Computed values

According to r²SCAN, Sb in place of Si at the interface of PdSi(001) on Si(111) (0.65×10¹⁴ per cm²) (remark: the reference site may not be converged; an idealized interface; this method failed its lab check) has an interface segregation energy E_seg with respect to bulk Si of -0.81 eV and a segregation energy E_seg from the PdSi interior of -0.79 eV.
According to r²SCAN, C in place of N at the interface of HfN(111) on GaN(0001) (0.71×10¹⁴ per cm²) (remark: the reference site may not be converged; an idealized interface; this method failed its lab check on Si and Ge) has a segregation energy E_seg from the GaN interior of -1.17 eV and a segregation energy E_seg from the HfN interior of 0.24 eV.
According to r²SCAN, PtSi(110) contact on Si0.5Ge0.5(111) with Bi at the Ge or Si site of the interface (areal density 1.25 × 10¹⁴ cm⁻²) (remark: the reference site may not be converged; a lone dopant may differ; an idealized interface; this method failed its lab check) has a segregation energy E_seg from the Si0.5Ge0.5 interior of -1.08 eV, a segregation energy E_seg from the PtSi interior of -2.02 eV and a ΔE for solute transfer (bulk Si0.5Ge0.5 → bulk PtSi) of 0.94 eV.
According to r²SCAN, substitutional Sn on Ge or Si sites at the Si0.5Ge0.5/Si(111) interface (areal density 1.95 × 10¹⁴ cm⁻²) (remark: the alloy is an ordered stand-in) has an interface segregation energy E_seg with respect to bulk Si of -0.04 eV, a segregation energy E_seg from the Si0.5Ge0.5 interior of -0.04 eV, a ΔE for impurity transfer (bulk Si → bulk Si0.5Ge0.5) of 0.01 eV and a band offset shift (Si0.5Ge0.5 − Si) of 0.00 eV.
According to r²SCAN, Si impurity on the Ge site at the Al(001)/Ge(001) interface (areal density 1.55 × 10¹⁴ cm⁻²) (remark: an idealized interface; this method failed its lab check) has an interface segregation energy E_seg with respect to bulk Ge of 0.02 eV and a ΔSBH for electrons (doped − undoped) of 0.00 eV.
According to r²SCAN, Al_Si at the A-type CoSi2/Si(111) interface (areal density 0.65 × 10¹⁴ cm⁻²) (remark: the contact is strongly strained; an idealized interface; this method failed its lab check) has an interface segregation energy E_seg with respect to bulk Si of -1.34 eV and a segregation energy E_seg from the CoSi2 interior of -0.49 eV.
At the HSE06 level, interstitial F at the In0.25Ga0.75As/GaAs(001) interface (areal density 1.56 × 10¹⁴ cm⁻²) shows a segregation energy E_seg from the GaAs interior of -0.19 eV, a segregation energy E_seg from the In0.25Ga0.75As interior of 0.00 eV and a ΔE for solute transfer (bulk GaAs → bulk In0.25Ga0.75As) of -0.19 eV.
According to r²SCAN, Be in place of Ga at the interface of Au(001) on GaAs(001) (1.56×10¹⁴ per cm²) (remark: a nearly equal site gives another shift; the reference site may not be converged; an idealized interface; this method failed its lab check on Si and Ge) has a segregation energy E_seg from the GaAs interior of -0.39 eV.
According to r²SCAN, Be in place of Ga or In at the interface of In0.25Ga0.75N on GaN(0001) (2.85×10¹⁴ per cm²) has a segregation energy E_seg from the GaN interior of -0.23 eV, a segregation energy E_seg from the In0.25Ga0.75N interior of 0.12 eV and a ΔE for solute transfer (bulk GaN → bulk In0.25Ga0.75N) of -0.34 eV.
According to r²SCAN, N_Ge at the NiGe(101)/Ge(111) interface (areal density 1.79 × 10¹⁴ cm⁻²) (remark: another sort of site lies lower; an idealized interface; this method failed its lab check) has an interface segregation energy E_seg with respect to bulk Ge of -2.10 eV, a segregation energy E_seg from the NiGe interior of -1.97 eV and a ΔE for impurity transfer (bulk Ge → bulk NiGe) of -0.13 eV.
According to r²SCAN, Ge_Si at the Y3Si5(0001)/Si(111) interface (areal density 1.3 × 10¹⁴ cm⁻²) (remark: an idealized interface; this method failed its lab check) has an interface segregation energy E_seg with respect to bulk Si of -0.15 eV, a segregation energy E_seg from the Y3Si5 interior of -0.01 eV, a ΔE for impurity transfer (bulk Si → bulk Y3Si5) of -0.14 eV and a ΔSBH for electrons (doped − undoped) of -0.01 eV.
At the r²SCAN level, Te in place of Si at the interface of GaP on Si(001) (1.69×10¹⁴ per cm²) shows an interface segregation energy E_seg with respect to bulk Si of -0.23 eV.